Calculated properties

At the hybrid DFT (HSE06) level, MgCr2Se4 in Fd-3m shows a calculated minimum direct energy gap of 2.11 eV.

According to r²SCAN+U+rVV10 shifted to the HSE06 gap, monoclinic AgCl4KMn in P21/m has a RI (long-wavelength limit) of 1.75, an ε∞ of 3.06, a refractive index at 589 nm of 1.78, a Δn(λ → ∞) of 0.043, a double refraction for 589 nm light of 0.045 and an Abbe value of 38.

According to PET-OMAD-S+D3(BJ) (machine-learned potential), rhombohedral As7BGa5In in R3m (-1.5% uniaxial strain parallel to [0001]) (remark: without LO-TO splitting) has an ω_max(Γ) of 638 cm-1.

According to ωB97X, rhombohedral AuInS2 in R-3m has a calculated direct band gap of 6.554 eV.